Computed values

Formula; Space group; Theory; Mean electron effective mass [m_e]
RbAu; Pm-3m; DFT-PBE; 0.27
InNbO3; R3m; DFT (r2SCAN); 1.74